Simulation summary

r2SCAN+rVV10 gives PuNa2KBr6 (No. 146) a closest Pu–Br contact distance of 2.88 angstrom, a closest Na–Br contact distance of 2.89 angstrom and a closest K–Br contact distance of 3.16 angstrom.
r2SCAN+rVV10 predicts that TiZrAs (No. 139) has a ρ of 6.75 g cm⁻³, a decomposition energy (negative if stable) of -88 meV/atom, a cohesive energy of 5.78 eV per atom and a DOS(EF) of 0.46 per eV per atom.